tetragonal AsVO4 (I4_1/amd, tetragonal) was studied in DFT (LDA), where its cell volume V (24 atoms) equals 283.5 Å³.

Within DFT-r2SCAN, orthorhombic Fe5Co6Si (Immm, orthorhombic) is found to have a cell volume V (Z = 2) of 271.4 Å³.

Within DFT-HSE06, orthorhombic InB3N4 (Amm2, orthorhombic) is found to have a cell volume V of 155.3 Å³ and a number of formula units Z of 2.

Within CHGNet 0.3.0 (machine-learned potential), body-centered cubic niobium is found to have a cell volume V of 36.93 Å³, a number of atoms in the cell of 2 and a volume per atom of 18.47 Å³.

Within rev-vdW-DF2, monoclinic B2NAs (C2/m, monoclinic) is found to have a cell volume V (Z = 4) of 175.0 Å³ and a volume per atom of 10.94 Å³.

Within DFT-PBEsol, tetragonal dinickel boride (I4/mcm, tetragonal) is found to have a cell volume V of 101.9 Å³ and a number of formula units Z of 4.

Within EAM (force field), AgAl (R-3m) (remark: doubtful: it relaxed to a cell whose proportions differ from the given one's by over 8%) is found to have a cell volume V (hexagonal axes, 6 atoms) of 99.87 Å³.

chalcopyrite NaPN2 (I-42d) was studied in DFT-HSE06, where its cell volume V equals 171.7 Å³ and its number of atoms in the cell equals 16.

SbNbO4 (Cmc21) was studied in PET-MAD-S 1.6+D3(BJ) (machine-learned potential), where its cell volume V (24 atoms) equals 328.3 Å³.

Within MACE-MPA-0 (machine-learned potential), monoclinic Ta3MoN4 (P2/m, monoclinic) is found to have a cell volume V (Z = 1) of 85.83 Å³.

Within DFT-PBEsol, monoclinic ThFe (P2_1/m, monoclinic) is found to have a cell volume V (Z = 4) of 159.5 Å³.

Fe5Co2PtNi2 (P4mm) was studied in PET-OMat-S (machine-learned potential), where its cell volume V equals 119.3 Å³, its number of atoms in the cell equals 10 and its volume per atom equals 11.93 Å³.

monoclinic Mn2VBr6 (P2/m, monoclinic) was studied in r2SCAN+rVV10, where its cell volume V (18 atoms) equals 456.1 Å³.

hexagonal Mg3NiIn3Ge2 (P-62m, hexagonal) was studied in r2SCAN+rVV10, where its cell volume V equals 175.5 Å³ and its number of formula units Z equals 1.

Within OFR2, Ti2AlN MAX phase is found to have a cell volume V of 103.4 Å³ and a number of formula units Z of 2.

Within DFT (LDA), rock-salt cupric oxide is found to have a cell volume V of 71.37 Å³ and a number of atoms in the cell of 8.

Within DFT-PBEsol, monoclinic LaBi3Mo4N12 (C2, monoclinic) is found to have a cell volume V (Z = 2) of 644.1 Å³ and a volume per atom of 16.10 Å³.

TiNb2CN2 (P3m1) was studied in DFT-r2SCAN, where its cell volume V (Z = 1) equals 63.25 Å³.

Within DFT-r2SCAN, rhombohedral KNaCuAu3 (R3m, rhombohedral) is found to have a cell volume V (hexagonal axes) of 360.4 Å³ and a number of formula units Z of 3.

Within MACE-MPA-0 (machine-learned potential), tetragonal PbGeAs2 (I-42d, tetragonal) (remark: doubtful: it relaxed to a cell whose proportions differ from the given one's by over 8%) is found to have a cell volume V (Z = 4) of 445.0 Å³ and a volume per atom of 27.81 Å³.

Within DFT-r2SCAN, cubic Sr3BiI3 (Pm-3m, cubic) is found to have a cell volume V of 304.4 Å³, a number of atoms in the cell of 7 and a volume per atom of 43.49 Å³.

Within DFT-r2SCAN, orthorhombic AgGaSeS (I2_12_12_1, orthorhombic) is found to have a cell volume V of 368.9 Å³ and a number of atoms in the cell of 16.

Within vdW-DF-cx, ScAlN2 (R-3m) is found to have a cell volume V (hexagonal axes) of 118.7 Å³ and a number of formula units Z of 3.

wolframite-type gallium niobate was studied in r2SCAN+D3(BJ)-ATM, where its cell volume V (Z = 2) equals 126.6 Å³ and its volume per atom equals 10.55 Å³.

Within PBE+D3(BJ), 2H-tantalum disulfide is found to have a cell volume V of 113.6 Å³, a number of atoms in the cell of 6 and a volume per atom of 18.93 Å³.

Within HSE06+D3, monoclinic KLiPbO2 (C2/m, monoclinic) is found to have a cell volume V of 329.8 Å³ and a number of formula units Z of 4.

Within DFT-PBE, NaScBi2P2 (Pm) is found to have a cell volume V of 154.2 Å³ and a number of atoms in the cell of 6.

rhombohedral Sn7S2Se2Te3 (R-3m, rhombohedral) was studied in DFT-r2SCAN, where its cell volume V (hexagonal axes, Z = 3) equals 1194 Å³.

cubic ScZrPd6 (Fm-3m, cubic) was studied in DFT-r2SCAN, where its cell volume V equals 505.9 Å³ and its number of formula units Z equals 4.

Within RPBE+D3, rock-salt lithium bromide (Fm-3m, cubic) is found to have a cell volume V (Z = 4) of 166.6 Å³.

Within DFT-HSE06, rhombohedral InGa4PAs4 (R3m, rhombohedral) is found to have a cell volume V (hexagonal axes) of 702.4 Å³, a number of formula units Z of 3 and a volume per atom of 23.41 Å³.

orthorhombic CoNiSi (Pnma, orthorhombic) was studied in DFT-r2SCAN, where its cell volume V equals 126.0 Å³ and its number of atoms in the cell equals 12.